First-principles data

Calculations on layered LiTiO2 with r2SCAN (remark: the magnetic order is undecided) yield a net magnetic moment of 0.00 μB per formula unit. Calculations on YAgTa2Te6 (P-1, No. 2) with r2SCAN+rVV10 yield a net magnetic moment of 0.00 μB per formula unit. Calculations on Co2P (Pnma) with r2SCAN yield a net magnetic moment of 0.00 μB per formula unit. Calculations on In5B6Se6 (P-1, No. 2) with r2SCAN yield a net magnetic moment of 0.00 μB per formula unit. Calculations on Rb4Mn3ZnF12 (Im-3m, No. 229) with r2SCAN (remark: another spin order may be lower) yield a net magnetic moment of 5.0 μB per formula unit. Calculations on VHf2S3Se3 (P3m1, No. 156) with HISS (remark: another spin order may be lower) yield a net magnetic moment of 1.16 μB per formula unit. Calculations on Ti2NiBe3 (R-3m, No. 166) with r2SCAN yield a net magnetic moment of 2.05 μB per formula unit. Calculations on Y2V2O3S3 (P-4m2, No. 115) with PBEsol (remark: another spin order may be lower) yield a net magnetic moment of 3.80 μB per formula unit. Calculations on FeCoPt4Ni4 (P4mm, No. 99) with HSE06 (remark: another spin order may be lower) yield a net magnetic moment of 11.02 μB per formula unit. With r2SCAN, we obtain for Ti3Tc2Ru (Cmmm, No. 65) a net magnetic moment of 0.00 μB per formula unit. With HSE06+D3, we obtain for FrLu2BiSe6 (Cm, No. 8) a net magnetic moment of 0.00 μB per formula unit. With HISS, we obtain for Mn2FePd9 (P-3m1, No. 164) (remark: another spin order may be lower) a net magnetic moment of 14.47 μB per formula unit.